compound, symmetry, method, result
Hf3 N1 Pt1, "Cmcm, #63", r2SCAN, cell volume V 328.4 Å³; number of atoms in the cell 20
Mg1 Se1, "P6₃mc, #186", SevenNet-0 (machine-learned potential), unit-cell volume 323.9 Å³; number of formula units Z 6